First-principles data

We ran PBEsol on MoKCs2Br3Cl3 (Fmm2) and found that its conventional cell volume is 1325 Å³, its number of atoms in the cell is 40 and its volume per atom is 33.12 Å³.

We ran r²SCAN on NiLaNH2 (P4/mmm) and found that its cell volume is 52.30 Å³ and its number of formula units Z is 1.

When Al2InN3 (P-3m1) is calculated with MACE-MPA-0 (machine-learned potential), the volume of the conventional unit cell (6 atoms) is 59.77 Å³.

We ran PBE+D3(BJ) on WTeS (C2/m) and found that its conventional cell volume (Z = 8) is 505.3 Å³.

We ran PBE on Sn3Si5 (C2/c) and found that its cell volume V is 823.4 Å³ and its number of formula units Z is 4.

When WHf2Lu6C8 (P-31m) is calculated with r²SCAN, the unit cell volume is 242.4 Å³ and the number of atoms in the cell is 17.

We ran r²SCAN on Zn2MgS2Se (I-4m2) and found that its volume of the unit cell (Z = 2) is 259.2 Å³.

When MnFeO2 (C2/m) is calculated with PBEsol, the conventional cell volume is 79.35 Å³ and the number of formula units Z is 2.

When Sn2MgBeAs4 (I-42m) is calculated with r2SCAN0, the volume of the conventional unit cell is 389.1 Å³ and the number of formula units Z is 2.

When Sn3Si (P3m1) is calculated with rVV10, the unit-cell volume is 129.7 Å³ and the number of atoms in the cell is 4.

We ran MACE-MPA-0+D3(BJ) (machine-learned potential) on Sn2S3Se (Pmc21) and found that its cell volume is 275.4 Å³ and its number of formula units Z is 2.

When HfNbCSn (P-3m1) is calculated with MACE-MPA-0 (machine-learned potential), the unit cell volume is 134.1 Å³ and the number of formula units Z is 2.

When LaCa (Pm-3m) is calculated with PBEsol, the volume of the unit cell is 75.05 Å³ and the number of atoms in the cell is 2.

When C2HgN2Se2 (C2/m) is calculated with HSE06+D3, the cell volume V is 323.4 Å³ and the number of atoms in the cell is 14.

When W2TaCN2 (Cm) is calculated with LDA, the cell volume V (Z = 2) is 121.7 Å³ and the volume per atom is 10.14 Å³.

We ran SCAN on Ba3P3O10Cl (Pca21) and found that its volume of the unit cell is 1128 Å³ and its number of formula units Z is 4.

We ran r2SCAN+rVV10 on Ru2V2LaGe (Cmcm) and found that its unit cell volume (24 atoms) is 424.8 Å³.

When SrMg2Bi2 (Fmmm) is calculated with PBEsol, the unit cell volume (20 atoms) is 604.2 Å³.

When CrMg3H7 (Cmcm) is calculated with r²SCAN, the unit cell volume is 403.0 Å³ and the number of atoms in the cell is 44.

We ran SCAN on Be2CsI5 (C2) and found that its volume of the conventional unit cell is 614.9 Å³, its number of formula units Z is 2 and its volume per atom is 38.43 Å³.

We ran r2SCAN+D3(BJ) on Ga3AlS4I4 (Cm) and found that its cell volume V is 708.8 Å³ and its number of formula units Z is 2.

We ran HISS on ZnFeOsTa (Imm2) (remark: doubtful) and found that its volume of the conventional unit cell is 117.8 Å³ and its number of formula units Z is 2.

We ran PBEsol on Sn2Ba2NaK3O8 (P1) and found that its cell volume is 271.8 Å³ and its number of atoms in the cell is 16.

We ran r2SCAN+rVV10 on FeP3N6 (Ibam) and found that its unit cell volume is 419.6 Å³, its number of formula units Z is 4 and its volume per atom is 10.49 Å³.